Calculations on Gd2S3 in Pnma with a learned potential, on slabs that it relaxed and DFT didn't yield a mean surface energy γ of the equilibrium morphology (slabs relaxed by ML force field, not by DFT) of 0.92 J/m2, a surface area share of the dominant form in the equilibrium morphology (slabs relaxed by ML potential, not DFT) of 32 %, a flatness of the Wulff polyhedron based on surface slabs relaxed only with a machine-learned force field of 1.26, an equilibrium crystal shape (ECS) elongation from MLFF-relaxed slabs without DFT relaxation of 1.27 and a sphericity of the equilibrium crystal shape from slabs relaxed with a machine-learning potential rather than DFT of 0.92.